Computed values

When K2LiVBr6 (#12) is calculated with r²SCAN+U+rVV10, the electron band mass is 7.40 m_0.

We ran r²SCAN+rVV10 on C13H16N6O (#2) and found that its electron band mass is 5.50 m_0.

We ran DFT-HSE06 on BeMg3S2Se2 (#160) and found that its electron band mass is 0.26 m_0.

When LiVTe2 (#194) is calculated with mTASK, the electron band mass is 0.93 m_0.

We ran DFT-r2SCAN on M-Nb2O5 (I4/mmm) (-2% uniaxial strain along [110]) and found that its electron band mass is 0.54 m_0. When unstrained Nb2O5 (phase not stated) is measured, the electron mass is 3 m_e (density-of-states).

We ran DFT-r2SCAN on LiAc2BiO6 (P21/c) and found that its electron band mass is 0.82 m_0.

When RbK2AsBr6 (#146) is calculated with r²SCAN+rVV10, the electron band mass is 1.70 m_0.

When C10H10Cl2N2O2 (#4) is calculated with r²SCAN+rVV10, the electron band mass is 9.60 m_0.

We ran DFT-r2SCAN on H2TaNbO6 (R3) and found that its electron band mass is 0.69 m_0.

When PbGe3Si2N8 (#160) is calculated with DFT-PBEsol, the electron band mass is 0.21 m_0.

We ran r²SCAN+rVV10 on C8H12FeKN8 (#15) and found that its electron band mass is 48.00 m_0.

When ordered Mg0.2Hg0.8S (#119) is calculated with BLYP+D3(BJ), the electron band mass is 0.05 m_0.

We ran DFT (LDA) on CdP2O6 (#162) and found that its electron band mass is 0.38 m_0.

When K2Cu2TiS4 (#132) is calculated with DFT-r2SCAN, the electron band mass is 1.20 m_0.

We ran DFT-r2SCAN on CsRb2AcF6 (#12) and found that its electron band mass is 0.55 m_0.

We ran r²SCAN+rVV10 on CsAgBaCl4 (#11) and found that its electron band mass is 0.49 m_0.

We ran N12-SX on Ag2PbSnCl6 (#146) and found that its electron band mass is 0.84 m_0.

When RbSO3F (#62) is calculated with DFT-r2SCAN, the electron band mass is 0.57 m_0.

When LiCdBiF6 (#143) is calculated with DFT-PBEsol, the electron band mass is 1.07 m_0.

When Tl2CdGeS4 (I-42m) is calculated with DFT-r2SCAN, the electron band mass is 0.44 m_0.

When wurtzite CdS is calculated with DFT-HSE06, the electron band mass is 0.17 m_0. As measured, it has an electron mass of 0.2 m_e (0 K).

When Ag3US4 (#13) is calculated with DFT-r2SCAN, the electron band mass is 9.80 m_0.

We ran DFT-r2SCAN on GaTa2V2Se8 (#44) and found that its electron band mass is 1.20 m_0.

We ran DFT-PBEsol on KZnCoH6 (P312) and found that its electron band mass is 1.27 m_0.